First-principles data

With r2SCAN meta-GGA, we obtain for Zr3AuS (Cmcm, No. 63) a mean atoms-in-molecules (AIM) basin volume for Zr of 16.6 Å^3, a mean atoms-in-molecules (AIM) basin volume for Au of 29.9 Å^3 and a mean atoms-in-molecules (AIM) basin volume for S of 21.0 Å^3.

Calculations on VMo2S4 (C2/m, No. 12) with r2SCAN meta-GGA yield a mean atoms-in-molecules (AIM) basin volume for V of 10.4 Å^3, a mean atoms-in-molecules (AIM) basin volume for Mo of 12.8 Å^3 and a mean atoms-in-molecules (AIM) basin volume for S of 19.9 Å^3.

With r2SCAN+U, we obtain for HfV2O6 (Cm, No. 8) a mean atoms-in-molecules (AIM) basin volume for Hf of 10.1 Å^3, a mean atoms-in-molecules (AIM) basin volume for V of 7.1 Å^3 and a mean atoms-in-molecules (AIM) basin volume for O of 12.8 Å^3.

With r2SCAN meta-GGA, we obtain for Ca2FeIr3Ge4 (P-4m2, No. 115) a mean atoms-in-molecules (AIM) basin volume for Ca of 13.1 Å^3, a mean atoms-in-molecules (AIM) basin volume for Fe of 13.8 Å^3, a mean atoms-in-molecules (AIM) basin volume for Ir of 24.3 Å^3 and a mean atoms-in-molecules (AIM) basin volume for Ge of 16.4 Å^3.

With r2SCAN meta-GGA, we obtain for YZnGa2Al (I-4m2) a mean atoms-in-molecules (AIM) basin volume for Y of 16.9 Å^3, a mean atoms-in-molecules (AIM) basin volume for Zn of 16.9 Å^3, a mean atoms-in-molecules (AIM) basin volume for Ga of 23.6 Å^3 and a mean atoms-in-molecules (AIM) basin volume for Al of 10.8 Å^3.

Calculations on LaGe3N5 (P212121) with r2SCAN meta-GGA yield a mean atoms-in-molecules (AIM) basin volume for La of 20.2 Å^3, a mean atoms-in-molecules (AIM) basin volume for Ge of 8.8 Å^3 and a mean atoms-in-molecules (AIM) basin volume for N of 14.9 Å^3.

With r2SCAN meta-GGA, we obtain for Ca2Ag2Ge (C2/m, No. 12) a mean atoms-in-molecules (AIM) basin volume for Ca of 15.4 Å^3, a mean atoms-in-molecules (AIM) basin volume for Ag of 31.0 Å^3 and a mean atoms-in-molecules (AIM) basin volume for Ge of 27.6 Å^3.

Calculations on Y2Co5Ge4 (Fmmm, No. 69) with r2SCAN meta-GGA yield a mean atoms-in-molecules (AIM) basin volume for Y of 15.6 Å^3, a mean atoms-in-molecules (AIM) basin volume for Co of 14.7 Å^3 and a mean atoms-in-molecules (AIM) basin volume for Ge of 17.0 Å^3.